Calculated properties

PBEsol gives SrYSe2F [P4/nmm] a cell volume V (10 atoms) of 234.9 Å³.

LAK gives CaAlNi4 [F-43m] a cell volume V of 336.6 Å³ and a number of formula units Z of 4.

r²SCAN gives orthorhombic barium zinc oxysulfide [Cmcm, No. 63] a cell volume V (16 atoms) of 312.5 Å³.

r²SCAN gives rhombohedral Ge3Sn4 [R3c, No. 161] a cell volume V (hexagonal axes, Z = 6) of 1079 Å³.

PBEsol predicts that cubic cobalt ferrite [Fd-3m, No. 227] has a cell volume V of 509.0 Å³ and a number of atoms in the cell of 56.

r²SCAN predicts that Cu3AsS4 [Pmn21] has a cell volume V (16 atoms) of 289.4 Å³.

r²SCAN predicts that tetragonal Zn4Cu2IrRu [P4/mmm, No. 123] has a cell volume V (8 atoms) of 103.8 Å³.

PET-OMat-S (machine-learned potential) gives orthorhombic PtRuS4 [Cmmm, No. 65] a cell volume V of 219.0 Å³ and a number of atoms in the cell of 12.

r²SCAN predicts that rock-salt MgSe [Fm-3m] has a cell volume V of 163.1 Å³ and a number of formula units Z of 4.

rigid-ion Morse (force field) predicts that rhombohedral Al2Mg3O6 [R3m, No. 160] has a cell volume V (hexagonal axes) of 345.6 Å³ and a number of formula units Z of 3.

PBEsol predicts that Cu2HgSiS2Se2 [P1] has a cell volume V (8 atoms) of 162.5 Å³.

PBE gives rhombohedral BiMnSc2O6 [R3, No. 146] a cell volume V (hexagonal axes) of 377.9 Å³ and a number of formula units Z of 3.

PBE0 gives cubic NaKRbP [F-43m, No. 216] a cell volume V of 455.3 Å³ and a number of atoms in the cell of 16.

r²SCAN predicts that monoclinic cesium tetrafluoroaluminate [C2/c, No. 15] has a cell volume V of 442.1 Å³ and a number of atoms in the cell of 24.

MACE-MPA-0 (machine-learned potential) predicts that Sr2PbO3 [Immm] has a cell volume V (Z = 2) of 217.9 Å³.

r²SCANh predicts that monoclinic gallium tribromide [P21/c, No. 14] has a cell volume V (Z = 4) of 558.7 Å³.

r²SCAN predicts that orthorhombic OsRuCsO6 [Imma, No. 74] has a cell volume V (36 atoms) of 522.4 Å³.

r²SCAN-L predicts that hexagonal AlNbZrC [P-6m2, No. 187] has a cell volume V of 126.1 Å³, a number of formula units Z of 2 and a volume per atom of 15.76 Å³.

BEEF-vdW gives monoclinic BiTeSe3 [P21/m, No. 11] a cell volume V (Z = 2) of 337.0 Å³.

B3LYP gives orthorhombic gadolinium scandate a cell volume V (Z = 4) of 256.2 Å³.

HSE12s gives stannite CdCu2SiTe4 a cell volume V (Z = 2) of 454.3 Å³.

rev-vdW-DF2 gives Ge4SSe2Te [Pm] a cell volume V of 193.1 Å³ and a number of formula units Z of 1.

PBE gives monoclinic SiB3O6 [C2, No. 5] a cell volume V (Z = 4) of 1171 Å³.

PBE gives hexagonal Pb2Nb [P6222, No. 180] a cell volume V of 213.3 Å³, a number of atoms in the cell of 9 and a volume per atom of 23.70 Å³.